| compound | symmetry | method | remark | result |
|---|---|---|---|---|
| Ti2SSeTe2 | No. 6 | r²SCAN+rVV10 | - | unit-cell volume 145.1 Å³; number of atoms in the cell 6 |
| Si2GeC | P-4m2 | SevenNet-l3i5 (machine-learned potential) | - | volume of the unit cell (Z = 1) 61.95 Å³ |
| Ni3Al2Si | No. 19 | DFT-r2SCAN | - | unit-cell volume 278.6 Å³; number of formula units Z 4 |
| Mg3Cr2Si3O12 | No. 230 | r²SCAN+U | - | volume of the conventional unit cell (Z = 8) 1565 Å³ |
| Rb2AuBr3Cl | No. 38 | DFT-r2SCAN | - | volume of the unit cell 511.1 Å³; number of atoms in the cell 14 |
| FeIr8 | No. 139 | SevenNet-0 (machine-learned potential) | - | cell volume (18 atoms) 254.6 Å³ |
| KAg4Br5 | No. 82 | DFT-r2SCAN | - | unit cell volume 664.6 Å³; number of formula units Z 2 |
| CdAu2Al | P4/mmm | DFT (LDA) | - | unit cell volume (Z = 1) 66.63 Å³ |
| Cu2Ag3 | No. 71 | DFT-HSE06 | - | unit-cell volume 155.2 Å³; number of atoms in the cell 10; volume per atom 15.52 Å³ |
| SnWO5 | Pmm2 | CHGNet 0.3.0 (machine-learned potential) | doubtful | unit cell volume (Z = 2) 184.2 Å³ |
| W4MoCAs4 | P3m1 | DFT-r2SCAN | - | volume of the conventional unit cell 149.3 Å³; number of atoms in the cell 10; volume per atom 14.93 Å³ |
| Lu2Co2AlSi3 | No. 8 | DFT-r2SCAN | - | unit cell volume (16 atoms) 243.0 Å³; volume per atom 15.19 Å³ |
| Cd3ZnSeS3 | No. 25 | DFT (LDA) | - | cell volume V 189.1 Å³; number of formula units Z 1 |
| Zr3Mo2Si3C | No. 193 | DFT-r2SCAN | - | cell volume V (Z = 2) 275.8 Å³ |
| VPb2Cl6 | C2/m | rVV10 | - | unit cell volume 468.5 Å³; number of atoms in the cell 18 |
| BaSr2Al5 | No. 194 | DFT-r2SCAN | - | cell volume (16 atoms) 436.0 Å³ |